chalcopyrite MgGeP2 by PBEsol, with the gap widened to HSE06's -> electronic permittivity with the gap widened to HSE06's 8.4, static permittivity with the gap widened to HSE06's 10.8
tetragonal ordered Mg0.25Zn0.75Te [I-42m] by PBEsol, with the gap widened to HSE06's -> electronic permittivity with the gap widened to HSE06's 7.0, static permittivity with the gap widened to HSE06's 9.8
TlHoTe2 [R-3m] by PBEsol, with the gap widened to HSE06's (remark: 4f levels left out) -> electronic permittivity with the gap widened to HSE06's 9.2, static permittivity with the gap widened to HSE06's 23.5
BaHoAgSe3 [Cmcm] by PBEsol, with the gap widened to HSE06's (remark: 4f levels left out) -> electronic permittivity with the gap widened to HSE06's 6.7, static permittivity with the gap widened to HSE06's 18.2